DFT results

r2SCAN run on orthorhombic LaSr2F8 in Immm finished: S_vib(50 K) = 26 J/(mol K), S_vib(100 K) = 92 J/(mol K), S_vib(200 K) = 220 J/(mol K), S_vib(298 K) = 315 J/(mol K), S_vib(600 K) = 496 J/(mol K), S_vib(1000 K) = 635 J/(mol K)
r2SCAN run on AlB2-type Ga2Ba in P6/mmm finished: E_hull = 0.0 meV/atom, energy of cohesion = 3.15 eV atom⁻¹, density of states at the Fermi level = 0.61 per eV per atom, bare linear specific-heat coefficient γb = 4.29 mJ/(mol K²), crystal density = 5.31 g/cm^3
r2SCAN+rVV10 run on tetragonal CuLaSb2 in P4/nmm finished: heat capacity at 50 K and constant volume = 47.6 J/(mol K), heat capacity at 100 K and constant volume = 80.0 J/(mol K), heat capacity at 200 K and constant volume = 94.0 J/(mol K), heat capacity at 298 K and constant volume = 97.2 J/(mol K), heat capacity at 600 K and constant volume = 99.2 J/(mol K), heat capacity at 1000 K and constant volume = 99.6 J/(mol K)
r2SCAN run on orthorhombic In3Nb12Sb in Pmmm finished: E_hull = 31 meV/atom, energy of cohesion = 5.56 eV atom⁻¹, density of states at the Fermi level = 1.45 per eV per atom, bare linear specific-heat coefficient γb = 54.6 mJ/(mol K²), crystal density = 8.80 g/cm^3, spin-orbit-corrected formation energy per atom = -0.126 eV atom⁻¹
PBEsol+DMFT run on tetragonal CdNi5As in P4/mmm finished: γ = 15.071 mJ/(mol K²)
r2SCAN+rVV10 run on Nb2MoS6 in C2/m finished: E_hull = 95 meV/atom, energy of cohesion = 5.28 eV atom⁻¹, density of states at the Fermi level = 0.30 per eV per atom, bare linear specific-heat coefficient γb = 6.30 mJ/(mol K²), crystal density = 4.48 g/cm^3
r2SCAN run on Sc3NiGa2Al3 in P-62m finished: E_hull = 0.0 meV/atom, energy of cohesion = 4.43 eV atom⁻¹, density of states at the Fermi level = 0.29 per eV per atom, bare linear specific-heat coefficient γb = 6.03 mJ/(mol K²), crystal density = 4.49 g/cm^3
r2SCAN run on hexagonal RhTi6Ge2 in P-62m finished: E_hull = 72 meV/atom, energy of cohesion = 5.19 eV atom⁻¹, density of states at the Fermi level = 0.58 per eV per atom, bare linear specific-heat coefficient γb = 12.33 mJ/(mol K²), crystal density = 6.08 g/cm^3
r2SCAN run on cubic Laves phase Al2La in Fd-3m finished: S_vib(50 K) = 8.7 J/(mol K), S_vib(100 K) = 30.3 J/(mol K), S_vib(200 K) = 69.3 J/(mol K), S_vib(298 K) = 96.3 J/(mol K), S_vib(600 K) = 146.7 J/(mol K), S_vib(1000 K) = 184.5 J/(mol K) [observed: standard entropy 98.76 J/(mol K) (298 K)]
r2SCAN run on BaMgPdGe2 in I-4m2 finished: E_hull = 63 meV/atom, energy of cohesion = 3.72 eV atom⁻¹, density of states at the Fermi level = 0.38 per eV per atom, bare linear specific-heat coefficient γb = 4.45 mJ/(mol K²), crystal density = 6.12 g/cm^3
PBEsol+DMFT run on orthorhombic PdPt4W in Pmmm finished: γ = 10.272 mJ/(mol K²)
r2SCAN run on orthorhombic Zn2Ir3Ti in Cmmm finished: E_hull = 7 meV/atom, energy of cohesion = 5.46 eV atom⁻¹, density of states at the Fermi level = 0.18 per eV per atom, bare linear specific-heat coefficient γb = 2.52 mJ/(mol K²), crystal density = 15.06 g/cm^3, spin-orbit-corrected formation energy per atom = -0.601 eV atom⁻¹
r2SCAN run on rhombohedral ordered La2AgGa0.5Al0.5 in R-3m finished: E_hull = 39 meV/atom, energy of cohesion = 3.87 eV atom⁻¹, density of states at the Fermi level = 0.89 per eV per atom, bare linear specific-heat coefficient γb = 8.36 mJ/(mol K²), crystal density = 6.46 g/cm^3
r2SCAN run on tetragonal RuNi3Ca2As4 in P-4m2 finished: E_hull = 35 meV/atom, energy of cohesion = 4.28 eV atom⁻¹, density of states at the Fermi level = 0.55 per eV per atom, bare linear specific-heat coefficient γb = 12.9 mJ/(mol K²), crystal density = 6.62 g/cm^3
r2SCAN run on tetragonal AlPt5Sc4 in P4/mmm finished: E_hull = 53 meV/atom, energy of cohesion = 6.05 eV atom⁻¹, density of states at the Fermi level = 0.42 per eV per atom, bare linear specific-heat coefficient γb = 9.8 mJ/(mol K²), crystal density = 11.51 g/cm^3, spin-orbit-corrected formation energy per atom = -1.215 eV atom⁻¹
PBEsol+DMFT run on hexagonal Ga2PdPtTi2 in P-6m2 finished: γ = 11.166 mJ/(mol K²)
r2SCAN run on monoclinic Zr4NiS8 in C2/m finished: E_hull = 50 meV/atom, energy of cohesion = 5.55 eV atom⁻¹, density of states at the Fermi level = 0.30 per eV per atom, bare linear specific-heat coefficient γb = 9.4 mJ/(mol K²), crystal density = 4.26 g/cm^3
r2SCAN run on Sr2Pd3Ga4Sn in P-4m2 finished: E_hull = 45 meV/atom, energy of cohesion = 3.72 eV atom⁻¹, density of states at the Fermi level = 0.49 per eV per atom, bare linear specific-heat coefficient γb = 11.5 mJ/(mol K²), crystal density = 7.11 g/cm^3, spin-orbit-corrected formation energy per atom = -0.669 eV atom⁻¹
a learned potential, harmonic, on a structure that the potential relaxed and DFT didn't run on orthorhombic InMgPbNaSe4 in Imma finished: upper edge divided by lower edge of the lowest-frequency gap in the phonon spectrum computed with a machine-learning force field (1 without a gap) = 1, zero-point energy from a machine-learned potential = 23.5 meV/atom, vibrational entropy at 298 K from a machine-learning potential = 323.2 J/(mol K)
r2SCAN run on K2Al(IO3)6 in R-3 finished: E_hull = 18 meV/atom, energy of cohesion = 3.17 eV atom⁻¹, density of states at the Fermi level = 0.28 per eV per atom, bare linear specific-heat coefficient γb = 17.8 mJ/(mol K²), crystal density = 4.73 g/cm^3, spin-orbit-corrected formation energy per atom = -0.789 eV atom⁻¹
r2SCAN run on monoclinic Zn4Sr3Ge2 in C2/m finished: E_hull = 29 meV/atom, energy of cohesion = 2.60 eV atom⁻¹, density of states at the Fermi level = 0.43 per eV per atom, bare linear specific-heat coefficient γb = 9.09 mJ/(mol K²), crystal density = 5.03 g/cm^3
r2SCAN run on hexagonal Ga3Au2Sc3 in P-62m finished: E_hull = 90 meV/atom, energy of cohesion = 4.12 eV atom⁻¹, density of states at the Fermi level = 0.47 per eV per atom, bare linear specific-heat coefficient γb = 8.80 mJ/(mol K²), crystal density = 8.09 g/cm^3, spin-orbit-corrected formation energy per atom = -0.706 eV atom⁻¹
r2SCAN run on Ta3Nb3W2 in Pmmm finished: E_hull = 26 meV/atom, energy of cohesion = 7.42 eV atom⁻¹, density of states at the Fermi level = 1.07 per eV per atom, bare linear specific-heat coefficient γb = 20.24 mJ/(mol K²), crystal density = 14.22 g/cm^3, spin-orbit-corrected formation energy per atom = -0.028 eV atom⁻¹
r2SCAN run on amorphous FeP alloy (atomic ratio Fe:P = 87:13) (remark: a learned potential made the glass) finished: vibrational entropy at 300 K = 3.43 k_B per atom, ZPE = 39.2 meV/atom
r2SCAN run on hexagonal Al3Mg2B10 in P6/mmm finished: E_hull = 0.0 meV/atom, energy of cohesion = 5.23 eV atom⁻¹, density of states at the Fermi level = 0.09 per eV per atom, bare linear specific-heat coefficient γb = 3.0 mJ/(mol K²), crystal density = 2.99 g/cm^3
r2SCAN run on tetragonal Pt5Pd4Sc4 in I4/m finished: E_hull = 50 meV/atom, energy of cohesion = 5.72 eV atom⁻¹, density of states at the Fermi level = 0.37 per eV per atom, bare linear specific-heat coefficient γb = 11.3 mJ/(mol K²), crystal density = 12.4 g/cm^3, spin-orbit-corrected formation energy per atom = -1.004 eV atom⁻¹
r2SCAN run on ScHfNiPt in F-43m finished: E_hull = 108 meV/atom, energy of cohesion = 5.98 eV atom⁻¹, density of states at the Fermi level = 0.76 per eV per atom, bare linear specific-heat coefficient γb = 7.16 mJ/(mol K²), crystal density = 11.69 g/cm^3, spin-orbit-corrected formation energy per atom = -0.803 eV atom⁻¹
r2SCAN run on orthorhombic Pd3Ba2P3 in Immm finished: E_hull = 35 meV/atom, energy of cohesion = 4.26 eV atom⁻¹, density of states at the Fermi level = 0.32 per eV per atom, bare linear specific-heat coefficient γb = 5.92 mJ/(mol K²), crystal density = 6.86 g/cm^3
PBEsol+DMFT run on γ-AlTi finished: γ = 5.836 mJ/(mol K²)
PBEsol+DMFT at 600 K with a fixed double counting run on cubic FeGe2 in Fm-3m finished: spectral weight on magnetic ions normalised to the total at the poorer edge of the DMFT energy gap, assigned 0 if there is no gap or a broad band sets it = 0.00 %, electronic heat capacity coefficient by DMFT = 14.7 mJ/(mol K²)
r2SCAN run on tetragonal Y3CaS4 in I4/mmm finished: E_hull = 12 meV/atom, energy of cohesion = 5.59 eV atom⁻¹, density of states at the Fermi level = 0.35 per eV per atom, bare linear specific-heat coefficient γb = 6.56 mJ/(mol K²), crystal density = 4.22 g/cm^3
r2SCAN+rVV10 run on rhombohedral SnP2S6 in R3 finished: heat capacity at 50 K and constant volume = 45.9 J/(mol K), heat capacity at 100 K and constant volume = 102.6 J/(mol K), heat capacity at 200 K and constant volume = 162.9 J/(mol K), heat capacity at 298 K and constant volume = 189.9 J/(mol K), heat capacity at 600 K and constant volume = 214.2 J/(mol K), heat capacity at 1000 K and constant volume = 220.5 J/(mol K)